Crystal  Space group  Method  V/N [Å³/atom]
Ir3Se2Te4  C2/m, No. 12  PET-OMat-S (machine-learned potential)  23.0